Computed values

Task: estimate the PBE result for tetragonal CuIn2AsS2 [#119].
Answer: volume of the conventional unit cell 292.1 Å³ and number of atoms in the cell 12

Q: What does r2SCAN give for hexagonal Zr8NbPb3C6 [#193]?
A: The unit cell volume (36 atoms) is 594.4 Å³.

Task: estimate the r2SCAN result for triclinic PbSiGe2 [#1].
Answer: cell volume V 207.7 Å³ and number of atoms in the cell 8

Q: What does PBEsol give for orthorhombic Nb4Mo3Ni [#47]?
A: The conventional cell volume (8 atoms) is 126.4 Å³.

Q: What does r²SCAN+rVV10 give for NiCuSn2 [P-3m1]?
A: The volume of the unit cell is 69.92 Å³ and the number of atoms in the cell is 4.

Task: estimate the PBEsol result for hexagonal Hf2Rh2GaAl [#187].
Answer: unit cell volume (6 atoms) 96.07 Å³

Task: estimate the PBEsol result for In7P5As2 [I-4m2].
Answer: unit-cell volume 733.1 Å³ and number of atoms in the cell 28

Task: estimate the PBE result for rhombohedral KNbO3 [R3m].
Answer: unit cell volume (hexagonal axes, Z = 3) 200.6 Å³

Q: What does r²SCAN+rVV10 give for monoclinic AgBi2S3Cl [#11]?
A: The conventional cell volume is 323.8 Å³ and the number of formula units Z is 2.

Task: estimate the r²SCAN+rVV10 result for tetragonal HgZn2Be2Te5 [#119].
Answer: conventional cell volume (20 atoms) 542.0 Å³

Q: What does r²SCAN+rVV10 give for orthorhombic PBr5 [#57]?
A: The unit cell volume (Z = 4) is 782.9 Å³.

Q: What does PBEsol give for rhombohedral C3Si7 [#160]?
A: The unit cell volume (hexagonal axes, Z = 3) is 394.0 Å³.